crystal, space group, functional, result
Ba1 La1 P2 Pd2, P-3m1, HSEsol+SOC, cell volume 131.7 Å³; number of atoms in the cell 6
Al1 In1 Zn1, P4mm, DFT-LDA, unit cell volume (3 atoms) 57.10 Å³
Ta3W2Mo2, Fmmm, PET-MAD-S 1.6 (machine-learned potential), unit cell volume (28 atoms) 467.2 Å³
Al2 Co1 Ru1, P4/mmm, PET-OMat-S (machine-learned potential), cell volume V (4 atoms) 50.62 Å³
Co1 Ga5 Hf1, P4/mmm, WC, cell volume (Z = 1) 110.2 Å³
Cu1 La1 Se1 Te1, P2₁/c, r2SCAN+rVV10, unit-cell volume 395.8 Å³; number of atoms in the cell 16; volume per atom 24.74 Å³
Mo1 Pd1 Ti2, P4/mmm, PET-MAD-S 1.6 (machine-learned potential), unit cell volume (Z = 1) 62.77 Å³
Te1 Zr2, P4/nmm, r2SCAN meta-GGA, unit-cell volume (Z = 2) 152.4 Å³
Al1 Ni1 Zr1, P-62c, r2SCAN meta-GGA, volume of the unit cell 285.1 Å³; number of formula units Z 6; volume per atom 15.84 Å³
Ge1 Ir1, Pnma, rev-vdW-DF2, unit-cell volume (Z = 4) 129.1 Å³
MgGeO2(OH)2, Cm, HSE06+D3, unit-cell volume 244.5 Å³; number of atoms in the cell 32
Ag2 Mg1 S3 Se1 Si1, Cm, HSE06 hybrid DFT, cell volume 362.9 Å³; number of atoms in the cell 16
Fr1 O6 Os2, Fd-3m, r2SCAN meta-GGA, cell volume V 1055 Å³; number of formula units Z 8
Ga1 In1 O6 Y2, P-6m2, DFT (PBEsol), volume of the conventional unit cell 133.5 Å³; number of formula units Z 1; volume per atom 13.35 Å³
Cu1 Ni8 O16 Zn7, C2/m, HSE06 hybrid DFT, unit-cell volume 603.5 Å³; number of atoms in the cell 64
Ba1 Hg1 In3, I-4m2, DFT (PBEsol), cell volume V 285.5 Å³; number of formula units Z 2
O8 Sn3 Zr1, P2/m, r2SCAN meta-GGA, unit-cell volume (12 atoms) 147.6 Å³; volume per atom 12.30 Å³
Ca1 K2 Se4 Sn1, I-42m, r2SCAN+rVV10, unit cell volume 459.0 Å³; number of atoms in the cell 16
Hf15 Nb1 O32, P1, r2SCAN meta-GGA, cell volume 475.7 Å³; number of atoms in the cell 48; volume per atom 9.910 Å³
Al1 Si1 W1, P3₂12, r2SCAN meta-GGA, volume of the conventional unit cell (9 atoms) 127.4 Å³; volume per atom 14.16 Å³
SnGeS4, Pc, DFT (PBEsol), volume of the unit cell 302.3 Å³; number of formula units Z 2
ordered In₀.₅Ga₀.₅N, P3m1, DFT-LDA, unit-cell volume (4 atoms) 52.67 Å³
F6 Mn1 Ti1, R-3, r2SCAN meta-GGA, "conventional cell volume (hexagonal axes, 24 atoms) 331.1 Å³; volume per atom 13.80 Å³"
CsFeS2, Immm, r2SCAN meta-GGA, cell volume V 474.0 Å³; number of formula units Z 4